Computed values

compound; space group; method; result
Rh5CuZn2B2; P4/mbm, #127; DFT-r2SCAN; "states at the Fermi level per eV per atom of its element (Rh 4d) 0.53; states at the Fermi level per eV per atom of its element (Cu 3d) 0.31; states at the Fermi level per eV per atom of its element (Zn 3d) 0.007; states at the Fermi level per eV per atom of its element (B 2p) 0.12"
Zr2TiNi; P4mm, #99; DFT-r2SCAN; "states at the Fermi level per eV per atom of its element (Zr 4d) 1.01; states at the Fermi level per eV per atom of its element (Ti 3d) 1.00; states at the Fermi level per eV per atom of its element (Ni 3d) 0.55"
MgGaAl; P-6m2, #187; DFT-r2SCAN; "states at the Fermi level per eV per atom of its element (Ga 4s) 0.087; states at the Fermi level per eV per atom of its element (Ga 4p) 0.32; states at the Fermi level per eV per atom of its element (Al 3p) 0.31"
TaPd2Pt4; C2/m, #12; DFT-r2SCAN; "states at the Fermi level per eV per atom of its element (Ta 5d) 0.65; states at the Fermi level per eV per atom of its element (Pd 4d) 0.41; states at the Fermi level per eV per atom of its element (Pt 5d) 0.68"
HfZrRu; I4mm, #107; DFT-r2SCAN; "states at the Fermi level per eV per atom of its element (Hf 5d) 0.80; states at the Fermi level per eV per atom of its element (Zr 4d) 0.87; states at the Fermi level per eV per atom of its element (Ru 4d) 0.58"
TiTaMn2Ir2Al2; P-4m2; DFT-r2SCAN; "states at the Fermi level per eV per atom of its element (Ti 3d) 0.056; states at the Fermi level per eV per atom of its element (Ta 5d) 0.014; states at the Fermi level per eV per atom of its element (Mn 3d) 0.13; states at the Fermi level per eV per atom of its element (Ir 5d) 0.025; states at the Fermi level per eV per atom of its element (Al 3p) 0.005"
LaY2; C2/m; DFT-r2SCAN; "states at the Fermi level per eV per atom of its element (La 5d) 0.79; states at the Fermi level per eV per atom of its element (La 4f) 0.096; states at the Fermi level per eV per atom of its element (Y 4d) 0.83"
Ti2Ir5ZnB2; P4/mbm, #127; DFT-r2SCAN; "states at the Fermi level per eV per atom of its element (Ti 3d) 0.38; states at the Fermi level per eV per atom of its element (Ir 5d) 0.21; states at the Fermi level per eV per atom of its element (Zn 3d) 0.007; states at the Fermi level per eV per atom of its element (B 2p) 0.043"
discandium carbide; P-3m1, #164; DFT-r2SCAN; "states at the Fermi level per eV per atom of its element (Sc 3d) 0.54; states at the Fermi level per eV per atom of its element (C 2p) 0.048"
U2Rh3Si5; Ibam; DFT-r2SCAN; "states at the Fermi level per eV per atom of its element (U 6d) 0.41; states at the Fermi level per eV per atom of its element (U 5f) 1.40; states at the Fermi level per eV per atom of its element (Rh 4d) 0.46; states at the Fermi level per eV per atom of its element (Si 3p) 0.18"
Sc3Pd4Sn4; Immm, #71; DFT-r2SCAN; "states at the Fermi level per eV per atom of its element (Sc 3d) 1.00; states at the Fermi level per eV per atom of its element (Pd 4d) 0.38; states at the Fermi level per eV per atom of its element (Sn 5s) 0.028; states at the Fermi level per eV per atom of its element (Sn 5p) 0.56"
La2MgCo2; P4/mbm, #127; DFT-r2SCAN; "states at the Fermi level per eV per atom of its element (La 5d) 0.56; states at the Fermi level per eV per atom of its element (La 4f) 0.070; states at the Fermi level per eV per atom of its element (Co 3d) 0.53"
Zr6Co16Si7; Fm-3m; DFT-r2SCAN; "states at the Fermi level per eV per atom of its element (Zr 4d) 0.39; states at the Fermi level per eV per atom of its element (Co 3d) 0.44; states at the Fermi level per eV per atom of its element (Si 3p) 0.20"
Zr2CuAu; Pmma, #51; DFT-r2SCAN; "states at the Fermi level per eV per atom of its element (Zr 4d) 0.72; states at the Fermi level per eV per atom of its element (Cu 3d) 0.057; states at the Fermi level per eV per atom of its element (Au 5d) 0.051"
RbGa7; R-3m, #166; DFT-r2SCAN; "states at the Fermi level per eV per atom of its element (Ga 4s) 0.092; states at the Fermi level per eV per atom of its element (Ga 4p) 0.12"
Ti6C2O2N; C2/m, #12; DFT-r2SCAN; "states at the Fermi level per eV per atom of its element (Ti 3d) 0.77; states at the Fermi level per eV per atom of its element (C 2p) 0.069; states at the Fermi level per eV per atom of its element (O 2p) 0.069; states at the Fermi level per eV per atom of its element (N 2p) 0.078"
LiPaAsO; P4/nmm, #129; DFT-r2SCAN; "states at the Fermi level per eV per atom of its element (Pa 6d) 0.11; states at the Fermi level per eV per atom of its element (Pa 5f) 1.01; states at the Fermi level per eV per atom of its element (As 4s) 0.002; states at the Fermi level per eV per atom of its element (As 4p) 0.055; states at the Fermi level per eV per atom of its element (O 2p) 0.009"
MnPd3As2; P-1; DFT-r2SCAN; "states at the Fermi level per eV per atom of its element (Mn 3d) 0.56; states at the Fermi level per eV per atom of its element (Pd 4d) 0.39; states at the Fermi level per eV per atom of its element (As 4s) 0.068; states at the Fermi level per eV per atom of its element (As 4p) 0.51"
Mg4ZrNb3N8; R-3m, #166; DFT-r2SCAN; "states at the Fermi level per eV per atom of its element (Zr 4d) 0.30; states at the Fermi level per eV per atom of its element (Nb 4d) 0.80; states at the Fermi level per eV per atom of its element (N 2p) 0.14"
HfRhPd2; P4/mmm, #123; DFT-r2SCAN; "states at the Fermi level per eV per atom of its element (Hf 5d) 0.29; states at the Fermi level per eV per atom of its element (Rh 4d) 1.18; states at the Fermi level per eV per atom of its element (Pd 4d) 0.56"
rock-salt LuTe; Fm-3m; r2SCAN+rVV10; "states at the Fermi level per eV per atom of its element (Lu 5d) 0.85; states at the Fermi level per eV per atom of its element (Lu 4f) 0.001; states at the Fermi level per eV per atom of its element (Te 5s) 0.013; states at the Fermi level per eV per atom of its element (Te 5p) 0.073"
NiSiTe; Pca21, #29; DFT-r2SCAN; "states at the Fermi level per eV per atom of its element (Ni 3d) 0.086; states at the Fermi level per eV per atom of its element (Si 3p) 0.077; states at the Fermi level per eV per atom of its element (Te 5s) 0.005; states at the Fermi level per eV per atom of its element (Te 5p) 0.15"
Y3Rh4Zn; R-3m; DFT-r2SCAN; "states at the Fermi level per eV per atom of its element (Y 4d) 0.32; states at the Fermi level per eV per atom of its element (Rh 4d) 0.20; states at the Fermi level per eV per atom of its element (Zn 3d) 0.007"
ScCo4Ge6; I-42m, #121; DFT-r2SCAN; "states at the Fermi level per eV per atom of its element (Sc 3d) 0.58; states at the Fermi level per eV per atom of its element (Co 3d) 0.73; states at the Fermi level per eV per atom of its element (Ge 4s) 0.027; states at the Fermi level per eV per atom of its element (Ge 4p) 0.21"